Simulation summary

According to DFT-r2SCAN, hexagonal Al1 O4 P1 [P6_422, hexagonal] (+1% biaxial strain in the (0001) plane) has a perpendicular strain ε⊥ along the (0001) normal of -1.277 %.